- Ag2HgSi (F-43m): revPBE unit-cell volume 312.6 Å³, number of atoms in the cell 16
- CoAg$_2$Ca$_2$O$_2$S$_2$ (I4/mmm): MACE-MPA-0 (machine-learned potential) unit cell volume (Z = 2) 289.4 Å³
- Al$_4$Ba$_2$GeSi$_3$ (P4mm): r2SCAN cell volume 232.6 Å³, number of atoms in the cell 10, volume per atom 23.26 Å³
- AgAuAl2O4 (P2/m): r2SCAN unit-cell volume (8 atoms) 88.56 Å³
- C$_8$H$_9$IN$_2$O$_3$ (P-1): r2SCAN+D4 conventional cell volume 513.2 Å³, number of formula units Z 2
- NbTi$_2$BC$_2$O (P-3m1): r2SCAN unit cell volume 146.2 Å³, number of formula units Z 2
- MoSiO$_4$ (P-1): r2SCAN cell volume 118.8 Å³, number of formula units Z 2
- La$_7$Ni$_8$ScO$_{32}$ (P1): r2SCAN+U unit cell volume (48 atoms) 604.8 Å³